Computed values

HSE06 predicts that Sr₂AgCuS₄ [C2/m] has a lowest optical phonon at the zone centre (negative if imaginary) of 27.16 cm⁻¹.
PET-MAD-S 1.6 (machine-learned potential) gives Na₂I₃BrF₂ [I4mm] a lowest optical phonon at the zone centre (negative if imaginary) of 40.59 cm⁻¹.